At the DFT (r2SCAN) level, ε-NNb (#194) shows a mass density of 8.17 g/cm³, an energy above the convex hull of competing phases of 246 meV per atom, an E_coh of 6.70 eV per atom and an electronic density of states at the Fermi level N(E_F) of 0.65 per eV per atom. As measured, NNb (phase not stated) has a density of 8.4 g/cm³ (298 K) and a cohesive energy of 347 kcal/mol. At the DFT (r2SCAN) level, BLuO₃ (#12) shows a heat of formation of -3.26 eV per atom. At the DFT (r2SCAN) level, AsInNV (#160) (remark: doubtful) shows a near-Fermi-level density of states (DOS, window half-width ≈ 0.2 eV) of 0.773 states/eV per atom and a ⟨v_F⟩ of 3.809 10⁵ m/s. According to DFT (r2SCAN), AlKS₂ (#33) has a mass density of 2.13 g/cm³, an energy above the convex hull of competing phases of 68 meV per atom and an E_coh of 4.05 eV per atom.